Calculated properties

r²SCAN-L predicts that Zr₄Si₂CN (space group P3̄m1, no. 164) has a volume of the unit cell (Z = 1) of 126.9 Å³.

PBEsol predicts that CsLaMoO₅ (space group P4/nmm, no. 129) has a volume of the conventional unit cell of 297.3 Å³, a number of formula units Z of 2 and a volume per atom of 18.58 Å³.

N12 predicts that MgSn₃Se₃Te (space group Pmm2, no. 25) has a cell volume V of 212.9 Å³ and a number of atoms in the cell of 8.

MACE-MPA-0 (machine-learned potential) gives La3Fe2Ge4 (space group C2/m) a conventional cell volume (18 atoms) of 391.3 Å³ and a volume per atom of 21.74 Å³.

PBEsol predicts that Ni₃Zn (space group I4/mmm, no. 139) has a conventional cell volume of 87.13 Å³ and a number of formula units Z of 2.

MACE-MPA-0 (machine-learned potential) gives RbYRuH₆ (space group F4̄3m, no. 216) a cell volume of 416.2 Å³ and a number of atoms in the cell of 36.

PBE predicts that Ga3PAsSb (space group Cm) has a unit cell volume of 591.1 Å³, a number of formula units Z of 4 and a volume per atom of 24.63 Å³.

r2SCAN predicts that TiTaB (space group Cmcm, no. 63) has a cell volume V of 159.6 Å³ and a number of formula units Z of 4.

PBE gives Sm₂Fe₁₅Ga₂ (space group R3̄m, no. 166) a volume of the conventional unit cell (hexagonal axes) of 773.5 Å³ and a number of formula units Z of 3.

PET-MAD-S 1.6 (machine-learned potential) gives Cs₂CdTe₂ (space group Ibam, no. 72) a unit cell volume of 918.7 Å³ and a number of atoms in the cell of 20.

PBEsol gives Hf2TiO6 (space group I4/mmm) a conventional cell volume of 181.8 Å³ and a number of formula units Z of 2.

r2SCAN predicts that PaHfTc₂ (space group Fm3̄m, no. 225) has a conventional cell volume (Z = 4) of 299.4 Å³ and a volume per atom of 18.71 Å³.